Simulation summary

[HSE] HfTa2Ge2 (No. 127), (101) slab, 12.5 Å film: calculated E_gap = 0.0 eV